{"formula": "W2VC3", "sg": "Cm, #8", "xc": "r²SCAN+SOC", "unit cell volume [Å³]": 120.3, "number of formula units Z": 2}